Simulation summary

MgZnSe₂ in Fd-3m, No. 227
functional: PBEsol
unit cell volume: 1234 Å³
number of formula units Z: 16